Simulation summary

When Pb2STe in P4/mmm is calculated with GGA-PBEsol, the unit cell volume is 119.6 Å³ and the number of atoms in the cell is 4.
When DyLiOSe in #129 is calculated with r2SCAN+rVV10, the cell volume V (8 atoms) is 133.3 Å³.
When Ge3Sn in #164 is calculated with GFN1-xTB (tight binding), the volume of the conventional unit cell is 210.6 Å³ and the number of formula units Z is 2.
When LuAl3O6 in P42/nmc is calculated with r²SCAN, the unit-cell volume is 368.4 Å³ and the number of atoms in the cell is 40.
We ran r²SCAN on Ga2VZr in #62 and found that its volume of the conventional unit cell (16 atoms) is 269.0 Å³.
We ran r²SCAN on SrHOBr in P63mc and found that its conventional cell volume (8 atoms) is 161.2 Å³.
When Rb2K3NaF6 in C2 is calculated with DFT-LDA, the unit-cell volume (24 atoms) is 434.0 Å³.
When HfS2Se2Sn in #6 is calculated with PBE+D3(BJ), the unit cell volume (Z = 1) is 142.7 Å³.